Within r²SCAN, monoclinic La₄RhGa (C2/c) is found to have a per-atom electron population of the occupied La(5d) states of 2.2, a centroid of the occupied La 5d PDOS (EF = 0) of -1.45 eV, a per-atom electron population of the occupied La(4f) states of 0.2, a centroid of the occupied La 4f PDOS (EF = 0) of -1.35 eV, a per-atom electron population of the occupied Rh(4d) states of 8.2 and a centroid of the occupied Rh 4d PDOS (EF = 0) of -2.74 eV.

orthorhombic InSn₄ (Cmmm) was studied in r²SCAN, where its per-atom electron population of the occupied In(5s) states equals 1.3, its centroid of the occupied In 5s PDOS (EF = 0) equals -4.85 eV, its per-atom electron population of the occupied In(5p) states equals 1.8, its centroid of the occupied In 5p PDOS (EF = 0) equals -3.38 eV, its per-atom electron population of the occupied Sn(5s) states equals 1.6 and its centroid of the occupied Sn 5s PDOS (EF = 0) equals -6.85 eV.

Within r²SCAN, orthorhombic HfNiIr (Cmcm) is found to have a per-atom electron population of the occupied Hf(5d) states of 3.1, a centroid of the occupied Hf 5d PDOS (EF = 0) of -3.30 eV, a per-atom electron population of the occupied Ni(3d) states of 8.8, a centroid of the occupied Ni 3d PDOS (EF = 0) of -1.93 eV, a per-atom electron population of the occupied Ir(5d) states of 8.0 and a centroid of the occupied Ir 5d PDOS (EF = 0) of -3.20 eV.

orthorhombic LaPtSn₃ (Cmmm) was studied in r²SCAN, where its per-atom electron population of the occupied La(5d) states equals 2.2, its centroid of the occupied La 5d PDOS (EF = 0) equals -2.32 eV, its per-atom electron population of the occupied La(4f) states equals 0.2, its centroid of the occupied La 4f PDOS (EF = 0) equals -1.73 eV, its per-atom electron population of the occupied Pt(5d) states equals 9.0 and its centroid of the occupied Pt 5d PDOS (EF = 0) equals -3.94 eV.

rhombohedral Mg₃MnNi₈ (R3m) was studied in r²SCAN, where its per-atom electron population of the occupied Mn(3d) states equals 5.6, its centroid of the occupied Mn 3d PDOS (EF = 0) equals -3.15 eV, its per-atom electron population of the occupied Ni(3d) states equals 8.9 and its centroid of the occupied Ni 3d PDOS (EF = 0) equals -2.03 eV.

monoclinic PdAuTe₄ (C2/m) was studied in r2SCAN+rVV10, where its per-atom electron population of the occupied Te(5p) states equals 4.1 and its centroid of the occupied Te 5p PDOS (EF = 0) equals -3.51 eV.

Within r²SCAN, orthorhombic La₆CuZn₅ (Immm) is found to have a per-atom electron population of the occupied La(5d) states of 2.6, a centroid of the occupied La 5d PDOS (EF = 0) of -1.62 eV, a per-atom electron population of the occupied La(4f) states of 0.2, a centroid of the occupied La 4f PDOS (EF = 0) of -1.03 eV, a per-atom electron population of the occupied Cu(3d) states of 9.7 and a centroid of the occupied Cu 3d PDOS (EF = 0) of -2.94 eV.

Within r2SCAN+U+rVV10, triclinic Cu₂AuF₈ (P1̄) is found to have a per-atom electron population of the occupied Cu(3d) states of 8.9, a centroid of the occupied Cu 3d PDOS (EF = 0) of -4.58 eV, a per-atom electron population of the occupied Au(5d) states of 8.6, a centroid of the occupied Au 5d PDOS (EF = 0) of -3.51 eV, a per-atom electron population of the occupied F(2p) states of 5.6 and a centroid of the occupied F 2p PDOS (EF = 0) of -3.66 eV.